| crystal | symmetry | theory | volume of the conventional unit cell (88 atoms) [Å³] |
|---|---|---|---|
| Bi2Ge2O7 | Fd-3m, #227 | SevenNet-l3i5+D3(BJ) (machine-learned potential) | 1066 |